DFT results

Q: What does r2SCAN+U give for KMn6(P3O10)(P2O7)2 (P2_1/m)?
A: The electric field gradient Vzz at K is -1.36 ×10²¹ V/m², the ηQ(K) is 0.35, the abs(CQ) for K is 1.98 MHz and the highest-frequency K NQR line is 1.01 MHz.

Task: estimate the r²SCAN result for Ag2InTeSe4 (I-4m2).
Answer: electric field gradient Vzz at In -6.06 ×10²¹ V/m², ηQ(In) 0.00, abs(CQ) for In 113 MHz, highest-frequency In NQR line 18.9 MHz, electric field gradient Vzz at Te 26.9 ×10²¹ V/m² and ηQ(Te) 0.00

Q: What does r²SCAN give for Pd6ZnIn (P4/mmm)?
A: The electric field gradient Vzz at Zn is -0.35 ×10²¹ V/m², the ηQ(Zn) is 0.00, the abs(CQ) for Zn is 1.02 MHz, the highest-frequency Zn NQR line is 0.306 MHz, the electric field gradient Vzz at In is 1.12 ×10²¹ V/m² and the ηQ(In) is 0.00.

Q: What does r2SCAN+rVV10 give for C2H8Co3O10S2 (P2_1/c)?
A: The electric field gradient Vzz at C is 2.12 ×10²¹ V/m², the ηQ(C) is 0.75, the electric field gradient Vzz at S is -3.41 ×10²¹ V/m², the ηQ(S) is 0.71, the abs(CQ) for S is 5.73 MHz and the highest-frequency S NQR line is 3.10 MHz.

Task: estimate the r²SCAN result for Ba2YBiO6 (C2/m).
Answer: electric field gradient Vzz at Ba -3.77 ×10²¹ V/m², ηQ(Ba) 0.57, abs(CQ) for Ba 21.5 MHz, highest-frequency Ba NQR line 11.3 MHz, electric field gradient Vzz at Y -0.76 ×10²¹ V/m² and ηQ(Y) 0.93

Q: What does r2SCAN+rVV10 give for CeAgTeS (R-3m)?
A: The electric field gradient Vzz at Ag is -0.74 ×10²¹ V/m², the ηQ(Ag) is 0.00, the electric field gradient Vzz at Te is 3.43 ×10²¹ V/m², the ηQ(Te) is 0.00, the electric field gradient Vzz at S is -0.79 ×10²¹ V/m² and the ηQ(S) is 0.00.

Task: estimate the r²SCAN result for Ni6RuPt (P4/mmm).
Answer: electric field gradient Vzz at Ru 0.72 ×10²¹ V/m², ηQ(Ru) 0.00, abs(CQ) for Ru 8.02 MHz and highest-frequency Ru NQR line 2.41 MHz

Q: What does r²SCAN give for Mg2Pd4Cu3 (C2/m)?
A: The electric field gradient Vzz at Mg is 0.50 ×10²¹ V/m², the ηQ(Mg) is 0.50, the abs(CQ) for Mg is 2.39 MHz and the highest-frequency Mg NQR line is 0.686 MHz.

Q: What does r2SCAN+rVV10 give for RbTl2RhBr6 (P21/c)?
A: The electric field gradient Vzz at Rh is 1.11 ×10²¹ V/m² and the ηQ(Rh) is 0.11.

Task: estimate the r2SCAN+rVV10 result for Rb2Nb3Br9 (C2/m).
Answer: electric field gradient Vzz at Rb -3.88 ×10²¹ V/m², ηQ(Rb) 0.60, abs(CQ) for Rb 12.5 MHz and highest-frequency Rb NQR line 6.63 MHz

Task: estimate the r²SCAN result for La4RuZn (F-43m).
Answer: electric field gradient Vzz at Ru 5.96 ×10²¹ V/m², ηQ(Ru) 0.00, abs(CQ) for Ru 66.3 MHz, highest-frequency Ru NQR line 19.9 MHz, electric field gradient Vzz at Zn -0.81 ×10²¹ V/m² and ηQ(Zn) 0.00

Q: What does r²SCAN give for NbAu3 (P4/mmm)?
A: The electric field gradient Vzz at Nb is 2.27 ×10²¹ V/m², the ηQ(Nb) is 0.00, the abs(CQ) for Nb is 17.5 MHz and the highest-frequency Nb NQR line is 2.92 MHz.